| formula | symmetry | case | method | result | observed |
|---|---|---|---|---|---|
| Sr$_{12}$P$_{5}$N$_{2}$ | C2/m | - | r²SCAN+rVV10 | modulus of elasticity in shear 18.2 GPa; E-modulus 47.2 GPa; Poisson coefficient 0.30; density ρ 3.46 g/cm^3; incompressibility K 39.2 GPa; elastic anisotropy (universal index) 0.73 | - |
| FeNiAgF$_{6}$ | P$\bar{3}$1c | - | r²SCAN+U | mean on-site interatomic force constant (IFC) for Ag 53 N/m; mean on-site interatomic force constant (IFC) for Ni 236 N/m; mean on-site interatomic force constant (IFC) for Fe 327 N/m; mean on-site interatomic force constant (IFC) for F 116 N/m | - |
| ScAgZn11 | C2/m | - | r²SCAN | wavelength at the reflectance minimum 560 nm; reflectance at the dip minimum 60 % | - |
| GaAg$_{2}$Sr | R$\bar{3}$m | ε = +1.6% along [1$\bar{1}$00], all other strain components zero | HSE06 | density of electronic states g(E) within roughly 0.2 eV on either side of the Fermi level 0.459 states/eV per atom; mean Fermi speed 7.218 10⁵ m/s; uniaxial stress (tension positive) 1.778 GPa | - |
| Pu$_{2}$SrO$_{8}$ | C2/m | - | r²SCAN | Pu-projected spin moment magnitude from a calculation with spin-orbit coupling 0.88 Bohr magnetons | - |
| Sn$_{4}$Au$_{3}$CuLa$_{2}$ | P$\bar{4}$m2 | - | r²SCAN | N(E$_{F}$) with SOC 0.39 per eV per atom | - |
| SnCr$_{4}$AgSe$_{8}$ | F$\bar{4}$3m | - | r²SCAN | modulus of elasticity in shear 21.2 GPa; E-modulus 57.4 GPa; Poisson coefficient 0.36; density ρ 5.55 g/cm^3; incompressibility K 67.0 GPa; elastic anisotropy (universal index) 0.45 | - |
| Ir$_{5}$Ag$_{3}$S$_{9}$ | R$\bar{3}$ | - | HSE06 | ε$_{∞}$ 10.52; lowest zone-centre optical mode frequency 17 cm⁻¹; highest Γ-point phonon frequency including LO–TO splitting 430 cm⁻¹ | - |
| TaRuCoZn | F-43m | - | r²SCAN | lowest zone-center optical phonon frequency (negative if imaginary) 177.9 cm⁻¹ | - |
| PuY$_{2}$LaS$_{4}$ | P2/m | - | r²SCAN | formation enthalpy -2.30 eV atom⁻¹ | - |
| Fe$_{10}$OF$_{19}$ | Amm2 | - | HSE06 | maximum magnitude of the atomic-sphere moment μ(Fe) 4.01 Bohr magnetons; maximum magnitude of the atomic-sphere moment μ(O) 0.28 Bohr magnetons | - |
| Ru$_{4}$SrSb$_{12}$ | Im$\bar{3}$ | - | r²SCAN | computed VBM–CBM gap 0.00 eV | band gap 0 eV (filled skutterudite, a metal, no gap) |
| fcc Pt(111)/cubic GaSb(111)B, fit 4 | - | - | r²SCAN+rVV10 | minimum interfacial distance 2.49 Å; interface dipole potential 0.837 eV | - |
| wolframite-type gallium niobate | - | - | r²SCAN | stiffness matrix element C$_{46}$ 0.4 GPa | - |
| Na3CeCl7 | Cm | - | r²SCAN+rVV10 shifted to the HSE06 gap | real part of the refractive index at 589 nm with the electric field 26° off the a axis 1.90; refractive index n$_{b}$ at 589 nm 2.06; principal index of refraction at λ = 589 nm with vibration direction 51° from c 2.06 | - |
| GaPd$_{2}$Sb | P2$_{1}$/c | - | HSE06 | computed VBM–CBM gap 0.00 eV | - |
| HfNaCsBr$_{6}$ | P$\bar{3}$1c | - | r²SCAN+rVV10 | atomic volume 39.1 Å3/atom | - |
| PdSO4 | C2/c | - | r²SCAN | ε$_{∞}$ 3.86; ionic dielectric constant 1.72; n 1.96; refractive index anisotropy (Δn) 0.209; R (below E$_{g}$) 0.106; α$_{el}$ 9.93 Å³ per formula unit | - |
| MnMg$_{3}$Te$_{4}$ | Pmn2$_{1}$ | - | r²SCAN+rVV10 and HSE06 | maximum thickness-shear-mode (TSM) coupling coefficient k² 2.2 %; highest e$_{31}$,f under substrate clamping 0.22 C/m2; maximum harvesting FOM (e$_{31}$,f)²/(ε_0ε_r) 0.7 GPa | - |
| Sn$_{2}$ZnCuSb$_{4}$ | I$\bar{4}$ | at 4.5 GPa | LDA | density of electronic states g(E) within roughly 0.2 eV on either side of the Fermi level 0.310 states/eV per atom | - |
| orthorhombic Sr$_{2}$In$_{2}$O$_{5}$(100)/hexagonal BeO(10$\bar{1}$0) heterointerface | - | - | r²SCAN+rVV10 with HSE06 band edges | valence-band offset (Sr$_{2}$In$_{2}$O$_{5}$ minus BeO) 3.71 eV; conduction-band offset (Sr$_{2}$In$_{2}$O$_{5}$ minus BeO) -3.58 eV | - |
| Zn2SnGeP4 | I-4 | - | r²SCAN | main Raman peak position 316 cm⁻¹; integrated intensity of the strongest Raman line as a percentage of the total 48; scattering efficiency of the strongest Raman line 5000 ×10⁻⁹ per cm per sr; summed Raman efficiency ΣS_i (all peaks) 10000 ×10⁻⁹ per cm per sr; average electronic contribution to the dielectric constant 10.56 | - |
| Bi$_{4}$Sc$_{2}$Sr$_{3}$ | C2/m | - | r²SCAN+rVV10 | Sr 4d partial density of states at the Fermi level per eV per Sr atom 0.20; Sc 3d partial density of states at the Fermi level per eV per Sc atom 1.25; Bi 6s partial density of states at the Fermi level per eV per Bi atom 0.006; Bi 6p partial density of states at the Fermi level per eV per Bi atom 0.15 | - |
| fluorite-type cobalt disilicide | Fm$\bar{3}$m | arsenic atom occupying a cobalt lattice site, 1 of 8 replaced | r²SCAN | lattice constant a 5.389 Å; average of the 8 shortest interatomic distances from the doping site 2.554 Å; ΔV$_{atom}$/V$_{atom}$ 4.226 % | - |